DFT results

trigonal GaNi3Mn2 [P-3m1] / r2SCAN + SOC / spin magnetisation 1.53 T
orthorhombic ZrSSe [Pmn21], 2D sheet, 1L nanosheet / HSE06+D3 / cleavage energy 0.23 J/m²
tetragonal ZnCu2Sc3 [P4/mmm], point defect Hg_Zn, site fraction 1/4 / v2-sregTM / density of states within about 0.4 eV of the Fermi energy 0.800 states/eV per atom
chalcopyrite SnBeAs2 / r²SCAN / maximum directional lattice thermal conductivity at room temperature from the Boltzmann transport equation with r2SCAN 26.61 W/(m K)
trigonal Mo2NbTi6 [P-3m1] / r²SCAN / unscreened plasma frequency 3.71 eV / root-mean-square Fermi velocity 3.01 ×10⁵ m/s / ρλ 11.7 ×10⁻¹⁶ Ω m² / smallest intraband plasma frequency 3.39 eV / maximum plasma energy ħω_p 3.86 eV / ρλ product along the best axis 10.8 ×10⁻¹⁶ Ω m²
orthorhombic Ga3MgLaO7 [Cmm2] / HSE / calculated min. direct gap 4.67 eV
monoclinic CdEuB5O10 [P21/c], at T = 600 K / r²SCAN / heat-carrier mean free path (median) 15 nm / median phonon group velocity (heat-carrying modes) 2.8 km s⁻¹ / thermal-conductivity-weighted median phonon lifetime 4.5 ps
cubic Al6Ca4LiGe6 [Im-3m] / r²SCAN / mean atomic volume 20.1 Å³/atom
rhombohedral InRbO2 [R-3m] / r²SCAN / energy above the convex hull 0.0 meV atom⁻¹ / E_coh 3.94 eV/atom / calculated density 6.22 g/cm3
tetragonal Ca4GeTe5 [I4] / r²SCAN (remark: doubtful: two programs disagree under PBEsol) / real part of the complex refractive index at 589 nm 3.401
tetragonal Zn2AuLaGe [I4mm] / r²SCAN / DOS(EF) (with SOC) 0.40 per eV per atom
tetragonal ordered ScGa0.2Al0.8 [P4/mmm] / r²SCAN / Sc 3d partial density of states at the Fermi level per eV per Sc atom 0.58 / Ga 4s partial density of states at the Fermi level per eV per Ga atom 0.040 / Ga 4p partial density of states at the Fermi level per eV per Ga atom 0.12 / Al 3p partial density of states at the Fermi level per eV per Al atom 0.11
V6O11 [P-1], (103) surface / r2SCAN+U / cation-site NH3 adsorption energy -1.33 eV / E_ads(H2O) − E_ads(NH3) on a metal or metalloid ion 0.18 eV
RbNp2F8 [C2/m] / r²SCAN / nearest-neighbour Np–F distance 2.32 Å / nearest-neighbour Rb–F distance 2.89 Å
orthorhombic ordered Ta0.5Nb0.5Pd3 [Pmm2] / r²SCAN / imaginary part of the dielectric constant due to interband transitions at 0.5 eV 38 / imaginary part of the dielectric constant due to interband transitions at 0.75 eV 25 / imaginary part of the dielectric constant due to interband transitions at 1 eV 23 / imaginary part of the dielectric constant due to interband transitions at 1.25 eV 24 / imaginary part of the dielectric constant due to interband transitions at 1.5 eV 24 / imaginary part of the dielectric constant due to interband transitions at 2 eV 30
monoclinic Y2CeTl3S6 [C2/m] / HSE / calculated E_gap 2.28 eV
alpha-V2O5 [Pmmn], point defect Ti_V, at the chemical potential limit most favorable to the defect / r2SCAN+rVV10 with HSE06 band edges / defect formation energy of the +2 charge state for EF at the valence band edge -0.87 eV / defect formation energy of the 0 charge state for EF at the valence band edge 2.12 eV / defect formation energy of the -1 charge state for EF at the valence band edge 3.43 eV
Li2ThAs2 [P-3m1] / HSE / calculated E_gap 1.48 eV
monoclinic Pu3TlCs2O12 [C2/m] / r2SCAN+U / EFG tensor eigenvalue Vzz for Cs -7.58 ×10²¹ V/m² / asymmetry parameter of the electric field gradient at Cs 0.00 / Cs quadrupolar coupling constant CQ (absolute value) 0.629 MHz / highest zero-field quadrupole resonance frequency of the Cs nuclei 0.135 MHz / EFG tensor eigenvalue Vzz for Tl -69.3 ×10²¹ V/m² / asymmetry parameter of the electric field gradient at Tl 0.35
Sc2GaN3 [P3m1] / HSE / mean atomic volume 13.4 Å³/atom
YNiSb [F-43m] / HSE / calculated E_gap 0.44 eV
Cd2ZnS2Te [P3m1] / HSE (remark: without LO-TO splitting) / highest Γ-point phonon frequency 298 cm⁻¹
monoclinic C12H22CaO14 [C2] / r2SCAN and r2SCAN+rVV10 (remark: signs depend on the cell's orientation) / electro-optic coefficient r22 1.10 pm/V / electro-optic coefficient r43 0.41 pm/V / electro-optic coefficient r61 -0.31 pm/V / electro-optic coefficient r52 -0.19 pm/V / electro-optic coefficient r32 0.18 pm/V / electro-optic coefficient r41 0.06 pm/V
monoclinic Pd3Te4 [C2/m] / r²SCAN / C_abs/V of a small sphere in water (400–700 nm) 25 μm²/μm³ / C_abs/V of a small sphere in water (700–1350 nm) 3.4 μm²/μm³
tetragonal MgCsRbCl4 [I4mm] / GGA-PBEsol / mean atomic volume 29.5 Å³/atom
tetragonal Mn2TmGe2 [I4/mmm], -3% (110) biaxial strain / GGA-PBEsol / net magnetic moment μ 1.03 μB/atom
rhombohedral Ru2SrBaO8 [R-3] / r²SCAN / stiffness matrix element C15 -1.8 GPa
GaInYN3, (100)-oriented film, ca. 11 Å thick, in the ordered crystal's own setting, outermost N sites occupied by P / HISS / calculated smallest valence-to-conduction band gap at the same k-point 1.562 eV
monoclinic Sn5Ni2La4 [C2/m] / r²SCAN / stiffness matrix element C11 99.6 GPa / stiffness matrix element C12 38.1 GPa / stiffness matrix element C13 47.2 GPa / stiffness matrix element C22 116 GPa / stiffness matrix element C23 57.5 GPa / stiffness matrix element C33 114 GPa
Ta4CN3 [Pm-3m] / r²SCAN / imaginary part of the dielectric constant due to interband transitions at 3 eV 3.4 / imaginary part of the dielectric constant due to interband transitions at 5 eV 4.9
monoclinic Mn2TlLiCl6 [C2/c] / r2SCAN+U+rVV10 / energy above the convex hull 102 meV atom⁻¹ / calculated density 3.25 g/cm3 / DFT+SOC formation energy -1.524 eV/atom
Na2In4I3Cl3 [C2] / HSE / calculated E_gap 2.02 eV